Simulation summary

Au1 Bi1 Pd2(111) (space group P4/mmm, #123) by r²SCAN+rVV10 => surface energy γ 0.84 J/m²
Sr6Mg23Zn (space group Fm-3m), (311) surface by r2SCAN => surface energy γ 0.74 J/m²